Computed values

## TaMo2B2 (P4/mbm), +2.4% biaxial strain in the (001) plane
LDA (VWN) results
near-Fermi-level density of states (DOS, window half-width ≈ 0.2 eV): 0.575 states/eV per atom

## rhombohedral VS2 (#166), (0001) in-plane biaxial strain of -0.8%
LDA (VWN) results
near-Fermi-level density of states (DOS, window half-width ≈ 0.2 eV): 0.716 states/eV per atom
avg. Fermi velocity v_F: 3.150 10⁵ m/s
largest local spin magnetic moment μ_spin: 0.000 μB

## tetragonal ScSbS (#129)
AM05 results
near-Fermi-level density of states (DOS, window half-width ≈ 0.2 eV): 0.115 states/eV per atom

## tetragonal In3Ag (#123)
HSE results
remark: doubtful
near-Fermi-level density of states (DOS, window half-width ≈ 0.2 eV): 0.340 states/eV per atom

## tetragonal La5SbBi4 (#87), -2% uniaxial deformation along [001]
GGA-PBEsol results
near-Fermi-level density of states (DOS, window half-width ≈ 0.2 eV): 0.150 states/eV per atom
E_strained − E_unstrained: 6.316 meV/atom
uniaxial stress σ (positive in tension): -2.999 GPa

## tetragonal WMo2Ge2 (#127), using the Ti2WGe2 cell parameters
LDA (VWN) results
near-Fermi-level density of states (DOS, window half-width ≈ 0.2 eV): 0.826 states/eV per atom

## tetragonal ZnAu3Y4 (#123)
SCAN+rVV10 results
near-Fermi-level density of states (DOS, window half-width ≈ 0.2 eV): 0.507 states/eV per atom

## tetragonal SnAg (#141)
HSE results
near-Fermi-level density of states (DOS, window half-width ≈ 0.2 eV): 0.321 states/eV per atom
avg. Fermi velocity v_F: 10.39 10⁵ m/s

## Nb4W2CoAl (R-3m)
HSE results
near-Fermi-level density of states (DOS, window half-width ≈ 0.2 eV): 0.302 states/eV per atom
spin polarisation in the vicinity of the Fermi level: 7.23 %
largest local spin magnetic moment μ_spin: 1.976 μB

## MgHf4N5 (I4/m)
GGA-PBEsol results
near-Fermi-level density of states (DOS, window half-width ≈ 0.2 eV): 0.208 states/eV per atom
isotropic shear modulus μ (Hill approximation): 183.3 GPa
polycrystalline Young's modulus (Hill): 444.7 GPa
elastic stiffness c11: 528.2 GPa
elastic stiffness c12: 131.8 GPa
elastic stiffness c13: 103.5 GPa

## Hf2SiO (P63/mmc), +1% biaxial strain in the (0001) plane
HSE results
near-Fermi-level density of states (DOS, window half-width ≈ 0.2 eV): 0.260 states/eV per atom
E_strained − E_unstrained: 2.357 meV/atom
average in-plane stress (tensile positive): 2.537 GPa

## hexagonal GaPd2La (#194), using the ScPd2Ga cell parameters
r²SCAN+D3(BJ)-ATM results
near-Fermi-level density of states (DOS, window half-width ≈ 0.2 eV): 0.422 states/eV per atom

## orthorhombic PbSi4C3Ge2 (#44)
GFN1-xTB (tight binding) results
near-Fermi-level density of states (DOS, window half-width ≈ 0.2 eV): 0.177 states/eV per atom

## tetragonal Co4Sc5Sb (#123)
vdW-DF-cx results
near-Fermi-level density of states (DOS, window half-width ≈ 0.2 eV): 0.510 states/eV per atom
spin polarisation in the vicinity of the Fermi level: 3.38 %
largest local spin magnetic moment μ_spin: 0.330 μB

## tetragonal CSi4 (#141)
HSE results
near-Fermi-level density of states (DOS, window half-width ≈ 0.2 eV): 0.040 states/eV per atom

## MnRh2In (P4/mmm), +2% biaxial strain in the (001) plane
rMS-RPBEl results
near-Fermi-level density of states (DOS, window half-width ≈ 0.2 eV): 0.528 states/eV per atom
avg. Fermi velocity v_F: 3.463 10⁵ m/s
spin polarisation in the vicinity of the Fermi level: 52.26 %
largest local spin magnetic moment μ_spin: 3.958 μB

## ZrTi3Ge2 (Fmm2), +1.6% uniaxial strain along [100]
r²SCAN results
near-Fermi-level density of states (DOS, window half-width ≈ 0.2 eV): 0.545 states/eV per atom
E_strained − E_unstrained: 2.895 meV/atom
uniaxial stress σ (positive in tension): 3.263 GPa

## tetragonal In5Cu (#123)
DFT-LDA results
near-Fermi-level density of states (DOS, window half-width ≈ 0.2 eV): 0.427 states/eV per atom

## monoclinic SnZrTe4 (#10)
HISS results
remark: doubtful
near-Fermi-level density of states (DOS, window half-width ≈ 0.2 eV): 0.236 states/eV per atom

## trigonal PbSiC (#164)
HSE12s results
near-Fermi-level density of states (DOS, window half-width ≈ 0.2 eV): 0.376 states/eV per atom

## rhombohedral Al4Cu3(11-20) surface (#166), 4.2 Å thick
r²SCAN results
remark: doubtful
near-Fermi-level density of states (DOS, window half-width ≈ 0.2 eV): 0.537 states/eV per atom

## cubic InLa3S (#221)
M06-SX results
near-Fermi-level density of states (DOS, window half-width ≈ 0.2 eV): 0.378 states/eV per atom

## rhombohedral Al2Hf5N3 (#166)
HSE03 results
near-Fermi-level density of states (DOS, window half-width ≈ 0.2 eV): 0.282 states/eV per atom

## cubic GaTi3C (#221)
GGA-PBEsol results
near-Fermi-level density of states (DOS, window half-width ≈ 0.2 eV): 0.598 states/eV per atom
isotropic shear modulus μ (Hill approximation): 106.1 GPa
polycrystalline Young's modulus (Hill): 262.4 GPa
elastic stiffness c11: 358.3 GPa
elastic stiffness c12: 70.16 GPa
elastic stiffness c44: 86.28 GPa